Simulation summary

formula & symmetry & method & result \\
\hline
hexagonal SnAgPm$_3$S$_7$ & P6$_3$ & r²SCAN & unit-cell volume 546.5 Å³; number of atoms in the cell 24; volume per atom 22.77 Å³ \\
orthorhombic LuPrSe$_3$ & Cmcm & r2SCAN+rVV10 & unit-cell volume (20 atoms) 522.8 Å³; volume per atom 26.14 Å³ \\
cubic MgLiN & F$\bar{4}$3m & LDA & unit cell volume 117.9 Å³; number of formula units Z 4; volume per atom 9.825 Å³ \\
4H-Ag & P6$_3$/mmc & GGA-PBE & unit cell volume (4 atoms) 71.31 Å³; volume per atom 17.83 Å³ \\
Sc3CoGa5 & P-62m & r²SCAN & unit cell volume (9 atoms) 150.2 Å³ \\
NbRu2Fe & P4/mmm & GGA-PBEsol & unit-cell volume 56.62 Å³; number of formula units Z 1 \\
orthorhombic AlRuTh & Pnma & r²SCAN & volume of the conventional unit cell (12 atoms) 241.6 Å³ \\
tetragonal Bi$_2$Ac$_2$K$_2$O & I4/mmm & r2SCAN+rVV10 & cell volume V 507.2 Å³; number of formula units Z 2 \\